Simulation summary

When monoclinic Sr₂BN₂I (space group P2₁/m) is calculated with PBEsol, at the ground state's structure, the estimated EC − E_5d(Ce³⁺) is 0.38 eV.
We ran r²SCAN on hexagonal HfRhAl (space group P-62m) and found that its EFG tensor eigenvalue Vzz for Hf is 10.3 ×10²¹ V/m², its Hf quadrupolar asymmetry parameter ηQ is 0.04, its abs(CQ) for Hf is 837 MHz, its frequency of the uppermost Hf NQR line is 179 MHz, its EFG tensor eigenvalue Vzz for Al is 0.91 ×10²¹ V/m² and its Al quadrupolar asymmetry parameter ηQ is 0.22.
We ran r²SCAN on tetragonal ScTiTaO₆ (space group P4₂nm) and found that its elastic constant C11 is 263 GPa, its elastic constant C12 is 173 GPa, its elastic constant C13 is 143 GPa, its elastic constant C33 is 480 GPa, its elastic constant C44 is 97.4 GPa and its elastic constant C66 is 215 GPa.
When a film of tetragonal CuMnAs(100) on orthorhombic TiSi(001) is calculated with r²SCAN+rVV10, the interfacial work of separation is 2.44 J m⁻², the closest atomic contact across the interface is 2.31 Å and the contact potential is 0.352 eV.